| Crystal | Symmetry | Case | Functional | Remark | Result |
|---|---|---|---|---|---|
| NpO2Br | P21/m | - | r2SCAN+rVV10 | - | m$_h$* at 13° from [101] 8.5 mₑ; effective hole mass parallel to b 13 mₑ; hole effective mass at 25° from the a axis 17 mₑ |
| a-ZrO$_2$ with a Fe$_3$Hf metal gate | - | - | r2SCAN | a learned potential made the glass; this method failed a lab check: effective work function on HfO₂ | metal gate effective work function 3.881 eV |
| SnP3O9 | P-6c2 | - | r2SCAN | - | occupation n_5s per Sn atom 1.2; band center ε_5s − E$_{VBM}$ of occupied Sn states -5.68 eV; occupation n_5p per Sn atom 0.9; band center ε_5p − E$_{VBM}$ of occupied Sn states -8.04 eV; occupation n_3p per P atom 1.0; band center ε_3p − E$_{VBM}$ of occupied P states -8.25 eV |
| MnBeZn$_2$O$_4$ | I$\bar{4}$2m, tetragonal | -1.6% uniaxial strain along [110] | CAM-B3LYP | - | lowest zone-centre optic mode frequency (negative when imaginary) 160.8 1/cm |
| LuNiSi2 | Cmcm | - | r2SCAN | - | magnetization M 0.00 Bohr magnetons per atom |
| Au$_2$CuZn$_4$ | R$\bar{3}$m, rhombohedral | - | PBEsol | - | bulk modulus B 118 GPa |
| Cs2Sn(IO3)6 | R-3 | at 600 K | r2SCAN | - | third-order force as a percentage of the second-order force for classical thermal displacements 23; % of heat-carrying phonon scattering from 4ph processes 24; coherences' conductivity κ$_C$ as a percentage of total lattice thermal conductivity 56 |
| Sc$_4$Pt$_2$Zn$_3$ | P$\bar{3}$m1, trigonal | - | r2SCAN | - | shear modulus 35.7 GPa; Young's modulus of elasticity 95.6 GPa; ν 0.34; theoretical density 7.83 g/cc; inverse volume compressibility 98.8 GPa; universal anisotropy index (5G_V/G$_R$ + K$_V$/K$_R$ − 6) 0.51 |